First-principles data

RbRuBrCl6 (space group P1)
functional: r²SCAN+rVV10
average Bader charge of Rb: 0.88 e
average Bader charge of Ru: 1.41 e
average Bader charge of Br: 0.14 e
average Bader charge of Cl: -0.41 e

Bi2MgRhO6 (space group P21/c)
functional: r²SCAN
average Bader charge of Bi: 1.97 e
average Bader charge of Mg: 1.76 e
average Bader charge of Rh: 1.53 e
average Bader charge of O: -1.21 e